Calculated properties

When Cd3ZnS3Se [P4/mmm] is calculated with PET-MAD-S 1.6 (machine-learned potential), the unit cell volume is 160.2 Å³ and the number of atoms in the cell is 8.

We ran DFT (PBEsol) on the Y-Ag-Au-In compound Y6Ag3AuIn2 [I4mm] and found that its unit cell volume (24 atoms) is 569.4 Å³ and its volume per atom is 23.73 Å³.

When Cu2Mg4TiO8 (copper magnesium titanium oxide) [I4/mmm] is calculated with r2SCAN+rVV10, the unit cell volume is 294.9 Å³ and the number of atoms in the cell is 30.

When Ba6HfO8 (barium hafnium oxide) [Fm-3m] is calculated with revPBE0+SOC, the unit cell volume (Z = 4) is 1260 Å³.

We ran PET-OMAD-S (machine-learned potential) on MoCoSi (molybdenum cobalt silicide) [Amm2] and found that its unit cell volume is 288.2 Å³ and its number of formula units Z is 8.

We ran DFT (r2SCAN) on BaTc3N6 (barium technetium nitride) [P-62m] and found that its unit cell volume (10 atoms) is 139.0 Å³ and its volume per atom is 13.90 Å³.

We ran SevenNet-0 (machine-learned potential) on CsKI2O6 [Pm] and found that its unit cell volume is 203.5 Å³, its number of atoms in the cell is 10 and its volume per atom is 20.35 Å³.

We ran DFT (PBE) on diplatinum silicide (Pt2Si) [I4/mmm] and found that its unit cell volume (Z = 2) is 94.80 Å³.

When lithium superoxide (LiO2) [Pbca] is calculated with DFT (r2SCAN), the unit cell volume is 224.3 Å³ and the number of atoms in the cell is 24.

When orthorhombic BaI2 [Pnma] is calculated with r2SCAN+D3, the unit cell volume is 505.4 Å³ and the number of formula units Z is 4.

When the Pt-Ag compound PtAg5 [P-6m2] is calculated with PET-MAD-S 1.6 (machine-learned potential), the unit cell volume (6 atoms) is 101.7 Å³.

When HfTa2CN2 [P3m1] is calculated with DFT (PBEsol), the unit cell volume (Z = 1) is 65.81 Å³ and the volume per atom is 10.97 Å³.

When Zn3MnO4 (zinc manganese oxide) [I-42m] is calculated with r2SCAN+U, the unit cell volume is 195.0 Å³ and the number of formula units Z is 2.

When Hf2WNbO8 (hafnium tungsten niobium oxide) [Cmmm] is calculated with PET-OMat-S (machine-learned potential), the unit cell volume (Z = 2) is 305.7 Å³.

When CClF3 [Cmc21] is calculated with rev-vdW-DF2, the unit cell volume (Z = 4) is 330.2 Å³ and the volume per atom is 16.51 Å³.

When Cd2MgS2Te [P3m1] is calculated with DFT (r2SCAN), the unit cell volume (Z = 1) is 165.8 Å³.